Computed values

CeAu2Cd (space group Fm-3m, No. 225) by DFT-r2SCAN → electronic density of states near the Fermi level (within about 0.2 eV) 2.186 states/eV per atom, avg. Fermi velocity vF 1.885 10⁵ m/s, degree of spin polarisation around EF 62.64 %, largest atomic spin magnetic moment 0.642 Bohr magnetons